DFT results

When holes in LiSrAs in Pnma is calculated with r²SCAN + SOC, the Seebeck coefficient at 600 K and a carrier concentration of 1e+18 cm⁻³ is 535 uV/K, the Seebeck coefficient at 600 K and a carrier concentration of 1e+19 cm⁻³ is 341 uV/K, the Seebeck coefficient at 600 K and a carrier concentration of 1e+20 cm⁻³ is 171 uV/K and the Seebeck coefficient at 600 K and a carrier concentration of 1e+21 cm⁻³ is 71 uV/K.